r2SCAN-L predicts that Na3BrI2 (110) (I4/mmm, tetragonal) (12.6 Å slab) has an E_vac − E_CBM of 1.77 eV. DFT (r2SCAN) predicts that Ca3(BH4)3(BO3) (calcium borohydride borate) (Cmc2_1, orthorhombic) has a total (electronic + ionic) dielectric constant of 7.7. DFT (r2SCAN) predicts that the Ba-Ir-In compound BaIrIn6 (Immm, orthorhombic) has an atomic volume of 27.1 Å³ per atom. DFT (r2SCAN) predicts that Sr2ZnReO6 (strontium zinc rhenium oxide) (I4/m, tetragonal) has a D_calc of 7.00 g/cm3, an E_hull (compound itself excluded from the hull) of 17 meV atom⁻¹, a cohesive energy of 5.34 eV/atom and a total DOS at the Fermi energy of 0.21 per eV per atom. DFT (r2SCAN) predicts that ordered CuBr0.5Cl0.5 (I-42d, tetragonal) has an energy above hull (E_hull) of 53 meV atom⁻¹, a cohesive energy of 3.04 eV/atom and a D_calc of 4.83 g/cm3. PET-MAD-S 1.6 (machine-learned potential) gives CaAgGaTe3 (calcium silver gallium telluride) (Cm, monoclinic) a formation energy per atom of -0.73 eV/atom. hybrid DFT (HSE06) predicts that Ca2SrBr6 (P-62m) has a calculated smallest valence-to-conduction band gap at the same k-point of 5.032 eV. r2SCAN + SOC predicts that Ba2ZnSi2O7 (C2/c) has a VB spin splitting of 0.00 meV, a spin-splitting coefficient α_VB of 0.00 eV Å, a spin-splitting energy ΔE (CB) of 0.00 meV and a coefficient α of the linear-in-k spin splitting in the conduction band of 0.00 eV Å.